{"formula": "PtSbS", "sg": "P2_13", "case": "compare: mixture", "xc": "LDA against the same mixture relaxed again", "energy in LDA above the mixture of its competing phases [meV per atom]": -16}